formula, symmetry, method, result
CuSeO₃, C2/m, r2SCAN+rVV10, magnetic moment 0.00 μB per formula unit
LiCuSbO4, C2/c, r2SCAN+D4, magnetic moment 0.00 μB per formula unit
TaS₄, P4/mcc, DFT (r2SCAN), total magnetic moment per formula unit 0.00 μ_B
Ni2Zn3Sn2, P63/mmc, DFT (r2SCAN), total spin moment 0.00 μB per formula unit